Crystal & Symmetry & Theory & Differential Raman cross section per unit volume of the strongest line [×10⁻⁹ per cm per sr] & Raman efficiency (total) [×10⁻⁹ per cm per sr] \\
\hline
cubic perovskite BaNbO3 & Pm-3m & r2SCAN meta-GGA & 0 & 0 \\
L12 Ag3Mg & - & r2SCAN meta-GGA & 0 & 0 \\